Calculated properties

At the r²SCAN level, Nb$_6$C$_5$ [P3$_1$12] shows a density of states at the Fermi level of 0.32 per eV per atom. At the r²SCAN level, Rh4BiSb12 [Im-3] shows a density of states at the Fermi level of 0.26 per eV per atom.